First-principles data

According to r2SCAN meta-GGA, Ag2MgInS4 in I-4 has an unscreened free-electron (Drude) plasma energy of 1.87 eV, a lowest plasmon energy of 14.55 eV, a total solar absorptance of an opaque surface of 80 %, a luminous transmittance T_lum for a 10 nm thin film of 89 %, a hyperbolic spectral bandwidth Δ(ħω) of 0.00 eV and a mean imaginary dielectric constant ε₂ due to interband transitions at wavelengths of 800 to 2500 nm of 3.9.
According to r2SCAN meta-GGA, cubic Ca3Ir4Si4 in I-43m has an elastic stiffness C11 of 233 GPa, an elastic stiffness C12 of 101 GPa and an elastic stiffness C44 of 55.6 GPa.